Simulation summary

According to r2SCAN meta-GGA, Heusler Au2ZrIn [Fm-3m] has a reflectance (450 nm) of 56 %, a reflectance (550 nm) of 57 %, a reflectance (633 nm) of 59 % and a reflectance (650 nm) of 59 %.
According to r2SCAN meta-GGA, Nb2RuGa3 [P63/mmc] has a reflectance (450 nm) of 50 %, a reflectance (550 nm) of 51 %, a reflectance (633 nm) of 53 % and a reflectance (650 nm) of 54 %.
According to r²SCAN+rVV10, La4SiPBr2 [P2/m] has a reflectance (450 nm) of 26 %, a reflectance (550 nm) of 23 %, a reflectance (633 nm) of 22 % and a reflectance (650 nm) of 22 %.
According to r2SCAN meta-GGA, Ta3VMo8 [Immm] has a reflectance (450 nm) of 58 %, a reflectance (550 nm) of 56 %, a reflectance (633 nm) of 57 % and a reflectance (650 nm) of 58 %.